Crystal  Symmetry  Functional  Remark  Result
InGaPSb  No. 6  PBEsol  -  unit cell volume (8 atoms) 214.4 Å³; volume per atom 26.80 Å³
cesium antimony bromide  No. 164  vdW-DF2  -  unit cell volume 570.2 Å³; number of formula units Z 1
Ti$_{2}$SbBi  No. 166  HSE06  -  unit cell volume (hexagonal axes, 12 atoms) 266.2 Å³
RhPt2Al4  C2/m  HSE06  -  unit cell volume (14 atoms) 210.1 Å³
Sr16RuSi7O32  P1  r²SCAN0  -  unit cell volume (Z = 1) 780.6 Å³; volume per atom 13.94 Å³
Au$_{3}$Zn  No. 221  PBEsol  -  unit cell volume 65.04 Å³; number of atoms in the cell 4
MnNbAs$_{2}$  No. 164  PBE  doubtful: it relaxed to a cell whose proportions differ from the given one's by over 8%  unit cell volume 70.41 Å³; number of formula units Z 1
Hf6IrSn2  P-62m  r2SCAN  -  unit cell volume (9 atoms) 190.6 Å³; volume per atom 21.18 Å³
CoCuSn$_{2}$  No. 164  MACE-MPA-0 (machine-learned potential)  -  unit cell volume (Z = 1) 71.99 Å³
Fe$_{3}$Rh$_{12}$Cu  No. 123  r2SCAN  -  unit cell volume (Z = 1) 214.7 Å³
La4Mg2PdSi3  Immm  r2SCAN  -  unit cell volume (40 atoms) 1021 Å³; volume per atom 25.52 Å³
L21 Fe$_{2}$GaV  -  HISS  -  unit cell volume 177.0 Å³; number of formula units Z 4